monoclinic C₄H₄Br₂HgN₂ (C2/c)
functional: DFT-LDA
cell volume (Z = 4): 687.8 Å³

ZrRhGa (Pnma)
functional: GGA-PBEsol
volume of the conventional unit cell (12 atoms): 199.8 Å³

Cs3RbPtTe (Pmn21)
functional: r2SCAN+rVV10
unit cell volume: 512.0 Å³
number of atoms in the cell: 12
volume per atom: 42.67 Å³

triclinic BaF₆Pb (P1̄)
functional: r2SCAN+rVV10
cell volume V (32 atoms): 473.3 Å³

WRu2Cu (P4/mmm)
functional: DFT-LDA
cell volume V: 53.35 Å³
number of formula units Z: 1

hcp Tc (P6₃/mmc)
functional: MACE-MPA-0 (machine-learned potential)
volume of the unit cell (2 atoms): 29.34 Å³

CdI2-type O₂Pt
functional: vdW-DF-C09
volume of the unit cell (Z = 1): 33.57 Å³

orthorhombic O₄TiV (P2₁2₁2₁)
functional: MACE-MPA-0 (machine-learned potential)
unit cell volume (Z = 4): 263.2 Å³

orthorhombic Cu₂SeSnTe₂ (Cmc2₁)
functional: GGA-PBEsol
cell volume V (24 atoms): 630.6 Å³
volume per atom: 26.27 Å³

Na2ZnGaH2 (R3m)
functional: r2SCAN meta-GGA
unit cell volume (hexagonal axes, Z = 3): 302.6 Å³

tetragonal BaNa₂Se₄Si (I4̄2m)
functional: GGA-PBEsol
cell volume (Z = 2): 437.5 Å³

triclinic O₅₂Ru₁₆Sr₉ (P1̄)
functional: r2SCAN meta-GGA
unit-cell volume (Z = 1): 1073 Å³